Simulation summary

Formula & Symmetry & System & Method & Remark & Result \\
\hline
Y4As3 & R-3m & - & r²SCAN+rVV10 & metallic, and in good metals electrons carry most of the heat & K/G 1.71; longitudinal wave velocity 4.73 km s⁻¹; shear sound velocity 2.72 km s⁻¹; Debye sound velocity v$_{D}$ 3.02 km s⁻¹; Debye temperature θ$_{D}$ 301 K; minimum lattice contribution to the thermal conductivity 0.64 W/(m·K) \\
CuEuTeF & P4/nmm & - & DFT-r2SCAN & - & minimum europium–fluorine bond distance d$_{min}$ 2.51 Å; minimum copper–tellurium bond distance d$_{min}$ 2.65 Å \\
Ca2MgIr4Ga3 & P-4m2 & - & DFT-r2SCAN & - & Fermi-level DOS projected onto Ca 3d orbitals (per eV per Ca atom) 0.12; Fermi-level DOS projected onto Ir 5d orbitals (per eV per Ir atom) 0.40; Fermi-level DOS projected onto Ga 4s orbitals (per eV per Ga atom) 0.045; Fermi-level DOS projected onto Ga 4p orbitals (per eV per Ga atom) 0.25 \\
ZrCoBi & F-43m & - & DFT-r2SCAN & - & effective longitudinal optical phonon frequency 33 meV \\
potassium calcium mercury fluoride (K$_{3}$CaHg$_{2}$F$_{9}$) & P-3m1 & - & DFT-HSE06 & - & theoretical bandgap energy 3.96 eV \\
Al$_{2}$Mg$_{2}$S$_{3}$Te$_{2}$ & P-3m1 & 2D form, 1 layer & HSE06+D3 & - & mean nearest-neighbour (NN) spacing 2.420 Å; out-of-plane distance between the outermost atoms 12.38 Å; a 3.930 Å \\
C$_{14}$H$_{10}$N$_{2}$Se & C2/c & - & r²SCAN+rVV10 shifted to the HSE06 gap & - & optical absorption edge at 1 μm⁻¹ (direct transitions only) 3.62 eV; theoretical onset–gap separation (E$_{onset}$ − E$_{gap}$) 0.05 eV; optical absorption edge at 10 μm⁻¹ (direct transitions only) 3.64 eV; α at 589 nm (direct transitions only) 0.00 per μm; η$_{max}$ of an ideal 0.5 μm thick solar cell (direct transitions only) 0.8 % \\
Pd7Al2Sn & I4/mmm & - & DFT-r2SCAN & - & bulk modulus 152 GPa \\
ZnFe$_{3}$P$_{4}$O$_{14}$ & P2$_{1}$/c & - & r²SCAN+U & - & stiffness coefficient c$_{11}$ 160 GPa; stiffness coefficient c$_{12}$ 81.5 GPa; stiffness coefficient c$_{13}$ 78.3 GPa; stiffness coefficient c$_{22}$ 138 GPa; stiffness coefficient c$_{23}$ 85.3 GPa; stiffness coefficient c$_{33}$ 216 GPa \\
Zr$_{5}$Ge$_{2}$As & I4/mcm & - & DFT-r2SCAN & - & unscreened plasma frequency 2.61 eV; rms electron group velocity at E$_{F}$ 2.80 ×10⁵ m/s; ρ$_{0λ}$ product 21.8 ×10⁻¹⁶ Ω m²; minimum plasma energy ħω_p 1.79 eV; largest principal value of ω$_{p}$ 2.94 eV; best-axis ρλ 17.5 ×10⁻¹⁶ Ω m² \\
lithium barium rhodium arsenide (LiBaRh$_{2}$As$_{2}$) & P-3m1 & - & DFT-r2SCAN & - & V/N 19.5 A^3/atom \\
Ba2Cd2As3 & C2/m & electrons & r²SCAN with spin–orbit coupling & The undoped crystal's own electrons and holes change the coefficient by 10 μV/K or more up to 10¹⁹ per cm³ at 600 K and up to 10¹⁹ at 900 K, and the second set's often at heavier doping and lower temperature too. Those values hang on the gap, and on giving electrons and holes the same relaxation time. r2SCAN usually makes a gap too narrow. HSE06 gives these bands a gap of 0.65 eV & thermoelectric power at 900 K and a carrier density of 1e+18 cm⁻³ -40 μV K⁻¹; thermoelectric power at 900 K and a carrier density of 1e+19 cm⁻³ -150 μV K⁻¹; thermoelectric power at 900 K and a carrier density of 1e+20 cm⁻³ -170 μV K⁻¹; thermoelectric power at 900 K and a carrier density of 1e+21 cm⁻³ -39 μV K⁻¹ \\
lithium calcium lead bromide (Li$_{2}$CaPbBr$_{6}$) & R3 & - & r²SCAN+rVV10 & - & electron effective mass 1.10 m₀ \\
Cu$_{2}$O$_{5}$S & C2/m & - & DFT-r2SCAN & - & linear pressure coefficient of E$_{g}$ 2.3 meV/GPa; theoretical band gap volume deformation potential -0.15 eV; theoretical V(∂E$_{g}$^dir/∂V) -0.17 eV; slope of ln(magnetic moment) vs. ln(volume) 0.09; bulk modulus B 67.2 GPa \\
ZnSn & P63/mmc & - & DFT-r2SCAN & - & imaginary part of the interband dielectric function at 3 eV 9.2; imaginary part of the interband dielectric function at 5 eV 3.2 \\
zirconium boride (ZrB) & Pnma & - & DFT-r2SCAN & - & stiffness coefficient c$_{44}$ 162 GPa; stiffness coefficient c$_{55}$ 142 GPa; stiffness coefficient c$_{66}$ 163 GPa \\
orthorhombic Te$_{2}$SO$_{7}$(010)/rhombohedral AlF$_{3}$(10-11) & - & - & r²SCAN+rVV10 & - & W$_{sep}$ 0.52 J m-2; smallest cross-interface atomic separation 1.88 Å; interface dipole potential -2.11 eV \\
F₆InSc & R3̄, #148 & at T = 300 K & DFT-r2SCAN & - & phonon frequency below which 50% of the heat is carried for a grain size of 100 nm 66 cm-1; phonon frequency below which 90% of the heat is carried for a grain size of 100 nm 258 cm-1 \\
LaMg5Ga2 & Immm & - & DFT-r2SCAN & - & formation enthalpy -0.30 eV atom⁻¹ \\
In2Ga2AlAs5 & Imm2 & - & DFT (LDA) & - & V/N 24.2 A^3/atom \\
hafnium titanium oxide (HfTiO$_{4}$) & I4$_{1}$/a & Ti$_{i}$ defect & r²SCAN with HSE06 band edges & further charges may be stable & (+1/0) defect level above the top of the valence band 4.15 eV; (+1/0) defect level below the bottom of the conduction band 0.82 eV \\
magnesium aluminum sulfide (MgAl$_{2}$S$_{4}$) & R-3m & N$_{S}$ defect, site 6c at 0 0 0.12 & r²SCAN+rVV10 with HSE06 band edges & further charges may be stable & (0/−1) defect level above the top of the valence band 0.61 eV; (0/−1) defect level below the bottom of the conduction band 2.37 eV \\
CdThNAs & R-3m & neutral Va$_{Cd}$ defect, 32-atom cell, from the pure elements & r²SCAN+rVV10 & - & defect formation enthalpy ΔH$_{f}$ 1.61 eV \\
Sr$_{3}$NiZn$_{3}$ intermetallic & C2/m & - & DFT-r2SCAN & - & theoretical bandgap energy 0.00 eV \\